First-principles data

Crystal & Symmetry & System & Theory & Remark & Result \\
\hline
LaBiGeO5 & Pbca & - & HSE06 & - & calculated smallest direct gap 4.91 eV; calculated fundamental gap including spin–orbit effects 4.49 eV; calculated SOC-corrected minimum direct gap 4.55 eV \\
Sr$_{4}$AgZn & P4/mmm & - & r²SCAN & - & bare conduction-electron plasma energy E$_{p}$ 3.62 eV; minimum unscreened plasma energy over polarizations 3.46 eV; lowest plasmon energy ħω_pl 8.56 eV; −ε$_{1}$/ε$_{2}$ at 633 nm 1.3; percentage of solar radiation absorbed by an opaque slab 34 %; luminous transmittance of a 10 nm thick film 58 % \\
Be$_{2}$SnGe$_{2}$As$_{2}$Te & P$\bar{4}$m2 & - & r²SCAN+rVV10 & - & V/N 22 Å³ per atom \\
RbScSe$_{2}$ & R$\bar{3}$m & - & LDA & - & V/N 26 Å³ per atom \\
Bi6ZnO8(SO4)2 & C2 & - & r²SCAN & signs depend on the cell's orientation & electro-optic coefficient r$_{32}$ 2.09 pm/V; electro-optic coefficient r$_{43}$ 1.66 pm/V; electro-optic coefficient r$_{22}$ 1.40 pm/V; electro-optic coefficient r$_{61}$ 0.59 pm/V; electro-optic coefficient r$_{52}$ -0.27 pm/V; electro-optic coefficient r$_{63}$ 0.19 pm/V \\
HfZrO4 & Pc & vacancy of Hf next to a vacancy of O, an ordered alloy & HSE06 & the host may rearrange around v_Hf–v_O(+2); a lower state of v_Hf–v_O(+2) may be missing; shallow levels aren't counted & max. stable charge state 2 e \\
Cu$_{2}$TlAsBr$_{6}$ & R-3 & - & r²SCAN+rVV10 & - & calculated SOC-corrected minimum direct gap 1.56 eV \\
In0.25Ga0.75As0.6875P0.3125/GaAs on GaAs(001) & - & - & HSE06+SOC & - & conduction-band edge of GaAs above that of In$_{0.25}$Ga$_{0.75}$As$_{0.6875}$P$_{0.3125}$ 0.065 eV; valence-band edge of In$_{0.25}$Ga$_{0.75}$As$_{0.6875}$P$_{0.3125}$ above that of GaAs -0.069 eV; calculated band gap of In$_{0.25}$Ga$_{0.75}$As$_{0.6875}$P$_{0.3125}$ 1.308 eV; calculated band gap of GaAs 1.304 eV \\
nickel digermanide & Pnnm & - & HSE06 & - & calculated energy band gap 0.0 eV \\
NaAl$_{5}$Ti$_{2}$O$_{12}$ & Pbam & - & HSE06 & - & formation energy per atom -3.1 eV per atom \\
Zr$_{2}$Zn$_{3}$Al & Fmmm & - & r²SCAN & - & Zr 4d electron count per atom (filled states) 3.5; DOS-weighted average of E − E$_{F}$ over occupied Zr 4d states -1.74 eV; Zn 3d electron count per atom (filled states) 9.9; DOS-weighted average of E − E$_{F}$ over occupied Zn 3d states -7.27 eV; Al 3p electron count per atom (filled states) 3.0; DOS-weighted average of E − E$_{F}$ over occupied Al 3p states -2.56 eV \\
Au$_{2}$ZnSnSeTe$_{3}$ & Cm & - & r²SCAN & - & density of states within about 0.2 eV of the Fermi energy 0.110 states/eV per atom \\
La$_{3}$Mg$_{7}$Cu$_{4}$ & C2/m & - & r²SCAN & - & imaginary dielectric function ε$_{2}$ (interband only) at 0.5 eV 99; imaginary dielectric function ε$_{2}$ (interband only) at 0.75 eV 63; imaginary dielectric function ε$_{2}$ (interband only) at 1 eV 46; imaginary dielectric function ε$_{2}$ (interband only) at 1.25 eV 34; imaginary dielectric function ε$_{2}$ (interband only) at 1.5 eV 23; imaginary dielectric function ε$_{2}$ (interband only) at 2 eV 14 \\
Cu2InAlS4 & I-42m & S vacancy, in the growth that favours it most & r²SCAN with HSE06 band edges & further charges may be stable & E$_{f}$(q = 0, E$_{F}$ = E$_{VBM}$) 1.73 eV \\
SrCuSbTe$_{3}$ & P2$_{1}$/m & - & r²SCAN+rVV10 & - & K/G 1.84; P-wave velocity V$_{P}$ 3.33 km/s; transverse sound velocity 1.87 km/s; mean sound velocity v$_{m}$ 2.08 km/s; T$_{Debye}$ 198 K; minimum lattice contribution to the thermal conductivity 0.40 W m⁻¹ K⁻¹ \\
Ca$_{4}$RuAg & C2/c & - & r²SCAN & - & average QTAIM charge of Ca 1.15 e; average QTAIM charge of Ru -2.55 e; average QTAIM charge of Ag -2.06 e \\